First-principles data

r2SCAN meta-GGA gives NaLiGe4O9 in Pca21 an average QTAIM charge of Na of 0.90 e, an average QTAIM charge of Li of 0.90 e, an average QTAIM charge of Ge of 2.52 e and an average QTAIM charge of O of -1.32 e.
r²SCAN+rVV10 predicts that RaCa2As2 in P-3m1, trigonal has an average QTAIM charge of Ra of 1.36 e, an average QTAIM charge of Ca of 1.39 e and an average QTAIM charge of As of -2.07 e.
r2SCAN meta-GGA predicts that HoH3 in P-3c1 has an average QTAIM charge of Ho of 1.89 e and an average QTAIM charge of H of -0.63 e.
r2SCAN meta-GGA gives Sc4Au3Al in R-3m, rhombohedral an average QTAIM charge of Sc of 1.58 e, an average QTAIM charge of Au of -1.95 e and an average QTAIM charge of Al of -0.49 e.
r²SCAN+rVV10 gives Ba2ZnSbN in P21/m an average QTAIM charge of Ba of 1.34 e, an average QTAIM charge of Zn of 0.33 e, an average QTAIM charge of Sb of -1.30 e and an average QTAIM charge of N of -1.70 e.
r2SCAN meta-GGA predicts that Ba5LaIn6 in Immm, orthorhombic has an average QTAIM charge of Ba of 1.12 e, an average QTAIM charge of La of 1.23 e and an average QTAIM charge of In of -1.14 e.
r2SCAN meta-GGA predicts that CaCu5-type LaCo5 has an average QTAIM charge of La of 1.40 e and an average QTAIM charge of Co of -0.28 e.
r2SCAN meta-GGA gives YMgB4 in Pbam an average QTAIM charge of Y of 1.76 e, an average QTAIM charge of Mg of 1.62 e and an average QTAIM charge of B of -0.84 e.
r²SCAN+rVV10 gives Rb3ThCl7 in Cm, monoclinic an average QTAIM charge of Rb of 0.87 e, an average QTAIM charge of Th of 2.64 e and an average QTAIM charge of Cl of -0.75 e.
r2SCAN meta-GGA gives Ba2Sr6PdAu in Fm-3m, cubic an average QTAIM charge of Ba of 0.35 e, an average QTAIM charge of Pd of -2.58 e and an average QTAIM charge of Au of -2.36 e.
r2SCAN meta-GGA gives Y2HfCo2 in Immm, orthorhombic an average QTAIM charge of Y of 1.46 e, an average QTAIM charge of Hf of 0.39 e and an average QTAIM charge of Co of -1.66 e.
r²SCAN+U+rVV10 gives HgMn5Cl12 in C2/m, monoclinic an average QTAIM charge of Hg of 0.94 e, an average QTAIM charge of Mn of 1.45 e and an average QTAIM charge of Cl of -0.68 e.